Compound, Space group, Functional, Result
hexagonal ZnCdMgO3, P61, r2SCAN meta-GGA, energy of formation -1.88 eV per atom
cubic Co4Cu3BiO12, Im-3, r2SCAN+U, distance to the next valence band 0.26 eV